Calculated properties

tetragonal Sr$_{2}$MgWO$_{6}$ (110), sites: 1 by RPA, on RPBE's structures -> ΔE_H* (RPA) 0.84 eV